Simulation summary

| crystal | symmetry | theory | conventional cell volume (12 atoms) [Å³] | volume per atom [Å³] |
|---|---|---|---|---|
| Mo5Co | C2/m | r²SCAN | 178.8 | 14.90 |